Computed values

AgCsF6In in #74 | r2SCAN | cell volume (36 atoms) 677.2 Å³